Compound & Space group & System & Functional & Calculated energy gap [eV] & experiment \\
\hline
BaNiRhP2 & I-4m2 & - & DFT (r2SCAN) & 0.00 & - \\
TaFe$_{5}$ & Cmmm & - & DFT (r2SCAN) & 0.00 & - \\
Ag7Cu2 & P-1 & - & r2SCAN+SOC & 0.00 & - \\
double perovskite Sr$_{2}$YSbO$_{6}$ & - & - & GW (G₀W₀@r2SCAN) & 6.49 & - \\
SrCaCdAsSb & Cmc21 & - & hybrid DFT (HSE06) & 1.17 & - \\
CsLaTe$_{2}$ & P6$_{3}$/mmc & - & DD-r2SCANH & 2.77 & - \\
Pb$_{4}$GeS$_{5}$ & I4 & (001)-plane biaxial strain: -1.6% & hybrid DFT (HSE06) & 1.00 & - \\
BeZn$_{5}$Se$_{6}$ & P3m1 & - & DFT (PBEsol) & 1.52 & - \\
NpSbTe4 & C2/m & - & r2SCAN+rVV10 & 0.00 & - \\
C$_{9}$H$_{12}$Cl$_{2}$N$_{4}$ & P$\bar{1}$ & - & hybrid DFT (HSE06) & 4.66 & - \\
Na$_{3}$PuHf$_{2}$Te$_{6}$ & C2/m & - & hybrid DFT (HSE06) & 0.00 & - \\
Ti$_{2}$GaN MAX phase & - & uniaxial [1$\bar{1}$00] strain of +1.6% & HISS+SOC & 0.00 & - \\
YAcWO6 & P312 & - & DFT (r2SCAN) & 3.65 & - \\
moganite-type aluminum orthophosphate & - & - & hybrid DFT (HSE06) & 7.71 & AlPO4 (phase not stated): optical gap = 8.1 eV \\
BaLuCuS$_{3}$ & Cmcm & - & hybrid DFT (HSE06) & 2.07 & - \\
LiBa$_{4}$Ga$_{5}$Se$_{12}$ & P$\bar{4}$2$_{1}$c & - & BLYP & 1.51 & - \\
calcium triphosphide (CaP$_{3}$) & P$\bar{1}$ & - & DFT (r2SCAN) & 0.00 & - \\
LiHgN & R3m & at the lattice parameters of LiCdN & hybrid DFT (HSE06) & 0.00 & - \\
Cr$_{2}$ZrO$_{8}$ & P$\bar{3}$m1 & - & hybrid DFT (HSE06) & 3.33 & - \\
SrGa12O19 & P63mc & - & hybrid DFT (HSE06) & 3.98 & - \\
karrooite (magnesium dititanate) & Cmcm & - & hybrid DFT (HSE06) & 4.48 & band gap = 3.4 eV (pseudobrookite) \\
SrBi$_{2}$Te$_{4}$ & R$\bar{3}$m & - & hybrid DFT (HSE06) & 1.12 & - \\
SrCaPd$_{2}$O$_{6}$ & Amm2 & uniaxial [010] strain of -1.6% & TASK & 0.97 & - \\
Rb$_{2}$CdPbTe$_{4}$ & I$\bar{4}$2m & - & GW (G₀W₀@HSE06) & 1.04 & - \\